Computed values

r2SCAN predicts that Sr8Ca3 [C2/m] has a NN Ca–Ca separation of 4.15 Å, a NN Sr–Sr separation of 4.15 Å and a distance between the nearest strontium and calcium atoms of 4.16 Å.